crystal & symmetry & functional & unit cell volume [Å³] & number of atoms in the cell & volume per atom [Å³] \\
\hline
In2CdGeN4 & #121 & r2SCAN & 229.0 & 16 & 14.31 \\